Simulation summary

* Sm2Cu3O6 (C2/m, #12): a learned potential, on a structure that the potential relaxed and DFT didn't mean atomic volume of the structure optimised with a machine-learned potential and not with DFT 11.87 Å³ per atom, ΔEf with both energy and relaxation from an ML potential instead of DFT -2.118 eV atom⁻¹, energy relative to competing phases from a machine-learning potential, on a geometry optimized with the potential but not with DFT 39 meV per atom